First-principles data

3C-gallium(III) phosphide, O substitutional on P adjacent to a S substitutional on P
functional: HSE06
remark: the host may rearrange around O_P–S_P(0); shallow levels aren't counted
lowest stable charge state: 0 e

LaZnSbO (#129), temperature: 600 K
functional: r²SCAN
κph: 1.8 W/m·K
phonon thermal conductivity of the isotopically pure crystal: 1.8 W/m·K
phonon thermal conductivity for a grain size of 100 nm: 1.5 W/m·K
thermal diffusivity due to phonons: 0.94 mm²/s
isochoric heat capacity Cv: 1.89 MJ/(m³ K)
heat-capacity-weighted phonon–phonon linewidth in per cent of frequency: 5.8

AmZn₅ (#191)
functional: r²SCAN
color coordinate L*: 80
a* value: 3
CIELAB b*: -1
metric chroma C*ab: 3

Ag₂V₃SbS₆ (#38)
functional: r²SCAN
intraband plasma frequency: 1.64 eV
Fermi-surface rms average of vF: 1.79 ×10⁵ m/s
electrical resistivity times electron MFP: 34.6 ×10⁻¹⁶ Ω m²
minimum plasma energy ħω_p: 1.33 eV
maximum plasma energy ħω_p: 2.10 eV
resistivity × MFP along the best axis: 21.3 ×10⁻¹⁶ Ω m²